First-principles data

Calculations on LuPtAs in P63/mmc with r2SCAN yield an interband ε_2 at 3 eV of 13 and an interband ε_2 at 5 eV of 8.7.
Calculations on CeIrAl4Ga2 in No. 123 (on the lattice of CeIrAl4Si2) with HSE12s (remark: doubtful: a missing or small moment may come from starting with too little spin, or none) yield a N(E) within ~0.2 eV of E_F of 0.369 states/eV per atom.
With r2SCAN, we obtain for RbInW2O8 in No. 164 an average Bader volume per Rb atom of 26.1 Å3, an average Bader volume per In atom of 11.3 Å3, an average Bader volume per W atom of 12.2 Å3 and an average Bader volume per O atom of 19.1 Å3.
With r2SCAN, we obtain for SrScSi4 in No. 55 an interband ε_2 at 3 eV of 10 and an interband ε_2 at 5 eV of 8.7.